Task: estimate the r2SCAN result for YScGa3 in No. 63.
Answer: volume of the conventional unit cell 411.0 Å³ and number of formula units Z 4

Task: estimate the HSE06 result for Hf3MoZr2C2N4 in No. 38.
Answer: volume of the conventional unit cell (24 atoms) 282.8 Å³ and volume per atom 11.78 Å³

Q: What does r2SCAN give for In2GeTe in No. 122?
A: The volume of the conventional unit cell is 523.7 Å³ and the number of atoms in the cell is 16.

Q: What does LDA give for In4Sb3P in No. 215?
A: The volume of the conventional unit cell is 251.7 Å³ and the number of atoms in the cell is 8.